| Crystal | Symmetry | Case | Method | Remark | Result |
|---|---|---|---|---|---|
| Sr7GeN6 | Pbcn, #60 | Cr on the Ge site (CrGe), reservoirs: phases into which the host would decompose | r2SCAN with HSE06 band edges | further charges may be stable | E_form at the VBM (q = +2) -2.40 eV; E_form at the VBM (q = +1) -1.03 eV |
| Gd2S3-type Y2O3 | Pnma | Mn on Y's site, site 4c at 0.26 0.25 0.95, in the growth that favours it most | r2SCAN with HSE06 band edges | further charges may be stable | E_form at the VBM (q = +1) -0.29 eV; E_form at the VBM (q = -1) 3.91 eV |
| SnB2O3F2 | P31m | F on O's site, in the growth that favours it most | r2SCAN+rVV10 with HSE06 band edges | further charges may be stable | E_form at the VBM (q = +1) -1.69 eV; E_form at the VBM (q = 0) 2.48 eV; E_form at the VBM (q = -1) 7.25 eV |
| BeMgSi2P4 | I-4, #82 | C on the P site (CP), in the growth regime where the defect forms most readily | r2SCAN with HSE06 band edges | further charges may be stable | E_form at the VBM (q = +1) 2.79 eV; E_form at the VBM (q = 0) 2.77 eV; E_form at the VBM (q = -1) 3.03 eV |
| antimonselite (antimony selenide) | - | O on the Se site (OSe), 4c site (0.24, 0.25, 0.23), most favorable growth conditions for this defect | r2SCAN+rVV10 with HSE06 band edges | The perfect crystal gains by a distortion that a defect or a carrier set off in another calculation, so it is probably unstable at 0 K, and these numbers are for the undistorted form | E_form at the VBM (q = 0) 0.43 eV; E_form at the VBM (q = -1) 2.03 eV; E_form at the VBM (q = -2) 2.82 eV |
| rubidium tetrabromoaurate | P21/c, #14 | Au vacancy (VAu), reservoirs: phases into which the host would decompose | r2SCAN+rVV10 with HSE06 band edges | - | E_form at the VBM (q = +1) 0.35 eV; E_form at the VBM (q = 0) 1.75 eV; E_form at the VBM (q = -1) 3.42 eV; E_form at the VBM (q = -2) 6.54 eV |
| lithium ditungstate | P-1, #2 | Cl on the O site (ClO), 2i site at (0.08, 0.71, 0.87), under the growth conditions most favorable for the defect | r2SCAN with HSE06 band edges | further charges may be stable | E_form at the VBM (q = 0) 1.58 eV |
| MgHg2CdTe4 (magnesium mercury cadmium telluride) | I-42m, #121 | Co on the Mg site (CoMg), in the growth regime where the defect forms most readily | r2SCAN+rVV10 with HSE06 band edges | - | E_form at the VBM (q = +3) 1.16 eV; E_form at the VBM (q = +2) 1.04 eV; E_form at the VBM (q = 0) 0.33 eV; E_form at the VBM (q = -1) 1.51 eV |